Simulation summary

- C4H15N9O12 (space group P-1): r²SCAN+rVV10 cell volume V (80 atoms) 678.4 Å³, volume per atom 8.480 Å³
- Co2RuSi (space group Fm-3m): PET-OMat-S (machine-learned potential) cell volume V (16 atoms) 191.0 Å³
- MnIrGa2 (space group P4/mmm): DFT (PBEsol) cell volume V 53.48 Å³, number of atoms in the cell 4
- ordered Ga0.25In0.75As0.75Sb0.25 (space group Cm): WC cell volume V 461.4 Å³, number of atoms in the cell 16